First-principles data

When YAlGa$_{2}$N$_{4}$ (space group Pm, monoclinic) is calculated with DFT (PBE), the cell volume V is 104.0 Å³ and the number of formula units Z is 1.
We ran r2SCAN+rVV10 on osmium tetraoxide (OsO$_{4}$) (space group C2/c, monoclinic) and found that its cell volume V is 293.0 Å³ and its number of atoms in the cell is 20.
When zinc indium selenide (ZnIn$_{2}$Se$_{4}$) (space group Fd$\bar{3}$m, cubic) is calculated with r2SCAN meta-GGA, the cell volume V (Z = 8) is 1396 Å³.
We ran DFT (PBEsol) on Sc$_{2}$InBN$_{4}$ (space group P4/mmm, tetragonal) and found that its cell volume V (Z = 1) is 89.11 Å³ and its volume per atom is 11.14 Å³.
We ran MEAM (force field) on MnNi$_{5}$ (space group P2/m, monoclinic) and found that its cell volume V (Z = 1) is 67.01 Å³.
We ran DFT-LDA on ZnBiP (space group I2$_{1}$2$_{1}$2$_{1}$, orthorhombic) and found that its cell volume V is 268.9 Å³, its number of formula units Z is 4 and its volume per atom is 22.41 Å³.
When W$_{2}$PtNi (space group Pmmm, orthorhombic) is calculated with SevenNet-l3i5 (machine-learned potential), the cell volume V is 58.66 Å³ and the number of atoms in the cell is 4.
When TiNi$_{5}$Cu$_{2}$ (space group I4/mmm, tetragonal) is calculated with DFT (PBEsol), the cell volume V is 176.7 Å³ and the number of atoms in the cell is 16.